DFT results

[HSE06 + spin-orbit coupling] La2WN4 (Fddd), p-type conduction: Seebeck coefficient at 600 K (doping 1e+18 per cm³) = 738 μV/K, Seebeck coefficient at 600 K (doping 1e+19 per cm³) = 540 μV/K, Seebeck coefficient at 600 K (doping 1e+20 per cm³) = 345 μV/K, Seebeck coefficient at 600 K (doping 1e+21 per cm³) = 167 μV/K
[r2SCAN+rVV10] SrCaZnSbAs (Cmc21), at 600 K: lattice thermal conductivity within one 100 nm grain (a) = 1.4 W/(m K), lattice thermal conductivity within one 100 nm grain (b) = 0.89 W/(m K), lattice thermal conductivity within one 100 nm grain (c) = 0.90 W/(m K)
[r2SCAN+U] Na10Cu5Ti4SnO20 (C2/m): volume = 10.8 Å³ per atom
[r²SCAN] Hf2Rh (I4/mmm): states at the Fermi level = 0.68 per eV per atom
[r2SCAN+rVV10] C8H5F (P21): energy above hull = 354 meV/atom, cohesive energy = 5.28 eV/atom, density = 1.40 g/cm³
[HSE06] HfZrV2Si2 (I4mm), on the lattice of HfZrNb2Si2 (remark: without LO-TO splitting): top optical phonon = 332 cm⁻¹
[r²SCAN] Nb2AuN (Cmcm): shear modulus = 72.2 GPa, Young's modulus = 195 GPa, Poisson ratio = 0.35, density = 11.5 g/cm³, hydrostatic bulk modulus = 214 GPa, universal anisotropy index = 0.76
[r²SCAN] VMoPd4 (Pmmm): volume = 14.6 Å³ per atom
[r²SCAN] Ba2CaSbO6 (R-3): log moment slope with log volume = 0.27
[r²SCAN] Ag3Zn7Al (P3m1): permittivity at 633 nm (ε1) = -26, permittivity at 633 nm (ε2) = 25
[RPA@r2SCAN] InSbSe2 (P4/mmm): energy of formation = -0.26 eV per atom
[r2SCAN+rVV10] FePtNi10 (C2/m), -1.6% uniaxial strain along [010]: net moment = 0.91 μB per atom